Calculated properties

Formula  Symmetry  Functional  Result
ordered CdS₀.₂₅Se₀.₇₅  Pmm2  HSE  conventional cell volume 224.6 Å³; number of atoms in the cell 8; volume per atom 28.07 Å³
Ba2 Sn1  Pnma  r²SCAN  unit cell volume (12 atoms) 532.9 Å³
Lu2 Se1 Si1  P4/mmm  MS-B86bl  volume of the unit cell (Z = 1) 90.32 Å³
Ga1 Ge5 Mn6 Zr1  P6̄m2  r²SCAN  conventional cell volume 184.6 Å³; number of atoms in the cell 13; volume per atom 14.20 Å³
TaWB  P4/mbm  r²SCAN  cell volume 154.9 Å³; number of atoms in the cell 12
Bi1 Mn1 O5 V1  P2₁/c  r2SCAN+U  cell volume (Z = 4) 467.2 Å³; volume per atom 14.60 Å³
Ge1 O2  I4₁32  GGA-PBE  unit cell volume 1165 Å³; number of atoms in the cell 36
Ti  Im3̄m  GFN1-xTB (tight binding)  unit-cell volume (2 atoms) 35.59 Å³